Calculated properties

C8H5F (space group P21/c) by r²SCAN+rVV10 => formation energy relative to the convex hull 350 meV per atom, crystal binding energy relative to isolated atoms 5.28 eV atom⁻¹, ρ 1.38 g/cm3
ScU3O10 (space group P-1, no. 2) by r²SCAN+U => formation energy relative to the convex hull 0.0 meV per atom, ρ 7.29 g/cm3
Sr2Pt3O8 (space group R-3m, no. 166) by r2SCAN meta-GGA => formation energy relative to the convex hull 0.0 meV per atom, crystal binding energy relative to isolated atoms 4.83 eV atom⁻¹, ρ 7.93 g/cm3, formation energy E_f calculated with spin–orbit coupling (SOC) -1.513 eV atom⁻¹
La4PrN5 (space group Immm, no. 71) by r2SCAN meta-GGA (remark: 4f levels left out) => formation energy relative to the convex hull 10 meV per atom, ρ 6.89 g/cm3
CuInSeS (space group Cc) by r2SCAN meta-GGA => formation energy relative to the convex hull 2 meV per atom, crystal binding energy relative to isolated atoms 3.54 eV atom⁻¹, ρ 5.26 g/cm3
SrCaSi (space group P4/nmm, no. 129) by r2SCAN meta-GGA => formation energy relative to the convex hull 52 meV per atom, crystal binding energy relative to isolated atoms 3.34 eV atom⁻¹, ρ 2.75 g/cm3
Li2MgHfSe4 (space group P2/m) by r2SCAN meta-GGA => formation energy relative to the convex hull 17 meV per atom, crystal binding energy relative to isolated atoms 4.16 eV atom⁻¹, ρ 5.39 g/cm3, formation energy E_f calculated with spin–orbit coupling (SOC) -1.496 eV atom⁻¹
Co4(SeO3)3Cl2 (space group Pnma, no. 62) by r²SCAN+U => formation energy relative to the convex hull 0.0 meV per atom, ρ 4.05 g/cm3
AlCmO3 (space group R-3c, no. 167) by r2SCAN meta-GGA => formation energy relative to the convex hull 0.0 meV per atom, crystal binding energy relative to isolated atoms 6.65 eV atom⁻¹, ρ 10.12 g/cm3, net magnetic moment 0.00 μB per formula unit, formation energy E_f calculated with spin–orbit coupling (SOC) -3.455 eV atom⁻¹
MnV4S8 (space group P6_3/mmc, no. 194) by r2SCAN meta-GGA => formation energy relative to the convex hull 28 meV per atom, crystal binding energy relative to isolated atoms 4.61 eV atom⁻¹, ρ 3.84 g/cm3
EuHfF7 (space group P21) by r2SCAN meta-GGA => formation energy relative to the convex hull 18 meV per atom, crystal binding energy relative to isolated atoms 5.66 eV atom⁻¹, ρ 5.35 g/cm3, formation energy E_f calculated with spin–orbit coupling (SOC) -4.029 eV atom⁻¹
SrMgUO5 (space group C2/c, no. 15) by r2SCAN meta-GGA => formation energy relative to the convex hull 79 meV per atom, crystal binding energy relative to isolated atoms 6.15 eV atom⁻¹, ρ 5.72 g/cm3, formation energy E_f calculated with spin–orbit coupling (SOC) -3.286 eV atom⁻¹
germanium oxide (GeO2) (space group C222_1, no. 20) by r2SCAN meta-GGA => formation energy relative to the convex hull 100 meV per atom, crystal binding energy relative to isolated atoms 4.90 eV atom⁻¹, ρ 3.58 g/cm3; vs experiment: GeO2 (phase not stated): cohesive energy = 5.01 eV per atom (heats of formation); GeO2 (rutile, P42/mnm): density = 6.2777 g/cm³ (298 K, X-ray density)
Rb3Mg2USe6 (space group C2/m) by r²SCAN+rVV10 => formation energy relative to the convex hull 0.0 meV per atom, crystal binding energy relative to isolated atoms 3.84 eV atom⁻¹, ρ 4.99 g/cm3, formation energy E_f calculated with spin–orbit coupling (SOC) -1.490 eV atom⁻¹
C25H24AgN8O3P (space group P1, no. 1) by r²SCAN+rVV10 => formation energy relative to the convex hull 346 meV per atom, crystal binding energy relative to isolated atoms 4.89 eV atom⁻¹, ρ 1.63 g/cm3
Zn2IrBr8 (space group C2/m, no. 12) by r²SCAN+rVV10 => formation energy relative to the convex hull 30 meV per atom, crystal binding energy relative to isolated atoms 2.74 eV atom⁻¹, ρ 5.50 g/cm3, formation energy E_f calculated with spin–orbit coupling (SOC) -0.665 eV atom⁻¹